Compound & Space group & Method & Mean atomic volume [A^3/atom] \\
\hline
cadmium cobalt sulfide (CdCoS₂) & Pna2₁, orthorhombic & r²SCAN+rVV10 & 21.2 \\
CaAgInSi2 & I-4m2 & mBEEF & 20.9 \\